Simulation summary

| Formula | Space group | Theory | Remark | Result |
|---|---|---|---|---|
| Nb$_{3}$H | I-4m2 | DFT (r2SCAN) | - | unit cell volume (Z = 2) 114.2 Å³; volume per atom 14.28 Å³ |
| Bi$_{2}$AlGa | R3m | DFT-PBE | - | unit cell volume (hexagonal axes) 401.2 Å³; number of atoms in the cell 12; volume per atom 33.43 Å³ |
| indium niobate | P2/c | DFT (r2SCAN) | - | unit cell volume (12 atoms) 145.5 Å³ |
| Ni$_{2}$LaSi | Pmmn | DFT (r2SCAN) | - | unit cell volume (8 atoms) 139.7 Å³; volume per atom 17.46 Å³ |
| Ba3ZnGa2Al3 | P-62m | DFT (r2SCAN) | - | unit cell volume 270.4 Å³; number of atoms in the cell 9 |
| CrIrTlO$_{6}$ | P312 | DFT (r2SCAN) | doubtful | unit cell volume 107.0 Å³; number of atoms in the cell 9; volume per atom 11.89 Å³ |
| InNbTaC | P-3m1 | DFT-PBEsol | - | unit cell volume 123.1 Å³; number of atoms in the cell 8 |
| IrLiTe$_{2}$ | P-3m1 | SevenNet-l3i5 (machine-learned potential) | - | unit cell volume 87.18 Å³; number of formula units Z 1; volume per atom 21.79 Å³ |